Computed values

CuGa₄ (#65); r2SCAN; rigidity modulus: 15.7 GPa; tensile modulus: 44.1 GPa; Poisson's ratio: 0.41; D_calc: 6.67 g/cm³; incompressibility K: 77.5 GPa; A^U: 16
Sc₂AlB₂ (#65); r2SCAN; principal component of the electric field gradient at the scandium site: -1.53 ×10²¹ V/m²; EFG asymmetry (Sc): 0.02; magnitude of the Sc quadrupole coupling constant: 8.16 MHz; highest Sc NQR frequency: 1.75 MHz; principal component of the electric field gradient at the aluminum site: -0.21 ×10²¹ V/m²; EFG asymmetry (Al): 0.24
Ga5P3Te3 (Pmm2); r2SCAN+rVV10 (remark: without LO-TO splitting); top zone-centre optical mode: 378 cm^-1
Ca₂IrPt₃Al₄ (#115); r2SCAN; bulk modulus: 121 GPa
Rb₂CuBrCl₃ (#41); r2SCAN+rVV10; energy above the hull (EAH): 2 meV/atom; atomisation energy per atom: 3.21 eV atom⁻¹; D_calc: 3.50 g/cm³
SrHfTe₃ (#12), at T = 600 K; r2SCAN+rVV10; median mean free path of heat carriers: 12 nm; median speed of heat-carrying phonons: 1.5 km s⁻¹; median τ_ph (heat carriers): 7.6 ps
LaAg₂O₄ (#15); r2SCAN; principal component of the electric field gradient at the lanthanum site: 2.15 ×10²¹ V/m²; EFG asymmetry (La): 0.66; magnitude of the La quadrupole coupling constant: 10.7 MHz; highest La NQR frequency: 2.19 MHz
RbLuS₂ (#166), at T = 300 K; r2SCAN+rVV10; a-axis lattice thermal conductivity of a single 100 nm grain: 4.4 W m⁻¹ K⁻¹; κ_L ∥ b (within one 100 nm grain): 4.4 W m⁻¹ K⁻¹; intragrain lattice thermal conductivity along c for a grain size of 100 nm: 2.1 W m⁻¹ K⁻¹
KNa₂Pb₃Mg₃In₃Se₁₂ (#10), (131)-oriented surface; r2SCAN; VBM depth below vacuum: 4.98 eV
YNi₂Sb₂ (#129); r2SCAN; average QTAIM charge of Y: 1.73 e; average QTAIM charge of Ni: -0.49 e; average QTAIM charge of Sb: -0.38 e
PbVO₃Cl (#62); r2SCAN+rVV10; K/G: 2.25; longitudinal wave velocity: 3.60 km s⁻¹; transverse speed of sound: 1.91 km s⁻¹; average sound velocity: 2.13 km s⁻¹; T_D: 254 K; κ_L,min: 0.66 W m⁻¹ K⁻¹
RhCo₃Ni₂ (#156); SevenNet-l3i5 (machine-learned potential) (remark: without LO-TO splitting); top zone-centre optical mode: 315 cm^-1
Sr3AlP3 (Cmce), Fe on Al's site; r2SCAN+rVV10 with HSE06 band edges; number of unpaired spins in charge state +2: 3; number of unpaired spins in charge state +1: 4; number of unpaired spins in charge state 0: 5; number of unpaired spins in charge state -1: 4
orthorhombic NdRhO₃(001) on perovskite LaRhO₃(001); r2SCAN+rVV10; work of separation: 3.79 J/m²; d_min (film–substrate): 2.06 angstrom; interfacial dipole: 0.120 eV
K₃PaZr₂Te₆ (#12); r2SCAN+rVV10; closest Zr–Te contact distance: 2.91 angstrom; closest Pa–Te contact distance: 3.06 angstrom; closest K–Te contact distance: 3.40 angstrom
hexagonal ZnO(11-20) on tetragonal SrWO₄(001); r2SCAN+rVV10; work of separation: 1.36 J/m²; d_min (film–substrate): 2.00 angstrom; interfacial dipole: 0.10 eV
PbCrIO6 (P312); r2SCAN; magnitude of the O quadrupole coupling constant: 8.18 MHz; highest O NQR frequency: 2.35 MHz
La2MgIn (Pmmm); r2SCAN; magnitude of the Mg quadrupole coupling constant: 3.53 MHz; highest Mg NQR frequency: 1.06 MHz; principal component of the electric field gradient at the indium site: -10.4 ×10²¹ V/m²; EFG asymmetry (In): 0.95; magnitude of the In quadrupole coupling constant: 194 MHz; highest In NQR frequency: 29.9 MHz
Li5Rh3O8 (P-1); HSE06; calculated E_gap: 0.27 eV
C10H15N9Zn (P-1); r2SCAN+rVV10; mean Bader basin volume V_Bader of Zn: 10.5 Å3; mean Bader basin volume V_Bader of C: 9.2 Å3; mean Bader basin volume V_Bader of N: 14.3 Å3; mean Bader basin volume V_Bader of H: 6.2 Å3
Na₂MnGeBr₆ (#146); HSE06; calculated smallest valence-to-conduction band separation at the same k-point: 3.70 eV
ordered Mg₀.₅Cd₀.₂₅Hg₀.₂₅Te (#156), biaxial ε_∥ = -1%, (0001) plane; SevenNet-l3i5+D3(BJ) (machine-learned potential); wavenumber of the lowest-lying optical phonon at the Brillouin zone centre (negative if imaginary): 17.16 cm^-1
LiNbO3-type MgTiO₃ (#161), Mg self-interstitial; r2SCAN with HSE06 band edges (remark: further charges may be stable); zero-phonon line for hole capture in charge state +1: 4.02 eV; lattice reorganization energy λ (h⁺ capture, initial q = +1): 0.84 eV; average phonon energy for hole capture in charge state +1: 88 meV; S (Huang–Rhys, lower bound) for h⁺ capture at q = +1: 9.6; classical nonradiative hole-trapping barrier (defect charge +1 before capture): 2.99 eV; luminescence band maximum for radiative capture of a hole by the defect with charge +1: 3.17 eV
Mg(BF₄)₂ (#12); r2SCAN+rVV10; frequency of the highest phonon mode: 1346 cm^-1; highest zone-center longitudinal optical phonon frequency: 1343 cm^-1; mean phonon frequency: 463 cm^-1; first-moment Debye temperature: 888 K; largest frequency gap in the phonon band structure: 160 cm^-1; ZPVE: 86.1 meV/atom
Si₂Se (#63); r2SCAN+rVV10; cell volume per atom: 22.8 A^3/atom
CsV2SbO8 (P-3); r2SCAN; density-of-states mass of conduction electrons: 6.1 m_0; effective density of states for electrons at T = 300 K: 3.8e+20 cm⁻³; energy difference between the first and second conduction bands: 0.54 eV; hole mass: 7.1 m_0; density of states effective mass of holes: 16 m_0; effective DOS N_v (T = 300 K): 1.7e+21 cm⁻³
Rh₂O₃(II); r2SCAN + spin-orbit coupling (remark: The undoped crystal's own electrons and holes change the coefficient by 10 μV/K or more up to 10¹⁸ per cm³ at 600 K and up to 10¹⁹ at 900 K, and the second set's often at heavier doping and lower temperature too. Those values, of which some even have their sign reversed, hang on the gap, and on giving electrons and holes the same relaxation time. r2SCAN usually makes a gap too narrow. HSE06 gives these bands a gap of 2.53 eV); intrinsic σ/τ at 600 K: 0.0010 ×10¹⁸ per Ω m s; intrinsic σ/τ at 900 K: 0.045 ×10¹⁸ per Ω m s
TmHfF₇ (#4); r2SCAN (remark: 4f levels left out); energy above the hull (EAH): 12 meV/atom; D_calc: 5.99 g/cm³; heat of formation with spin-orbit effects included: -4.265 eV atom⁻¹
Sc₅HfIn₆ (#71); r2SCAN; largest on-site spin moment (sphere-integrated): 0.55 μ_B
Zr₂CoH₅ (#130); r2SCAN + spin-orbit coupling; spin magnetization: 0.22 T
Bi2Te3 (C2/m), Bi on Te's site, site 4i at 0.43 0 0.14; r2SCAN+rVV10 with HSE06 band edges; (+/0) charge transition level above the VBM: 0.54 eV; (+/0) charge transition level below the CBM: 0.00 eV
EuCl₂ (#62); r2SCAN+rVV10; principal component of the electric field gradient at the europium site: -6.96 ×10²¹ V/m²; EFG asymmetry (Eu): 0.74; magnitude of the Eu quadrupole coupling constant: 152 MHz; highest Eu NQR frequency: 42.0 MHz